First-principles data

formula & symmetry & theory & calculated energy gap [eV] \\
\hline
Zn2Ga & P-3m1, no. 164 & PBEsol & 0.0 \\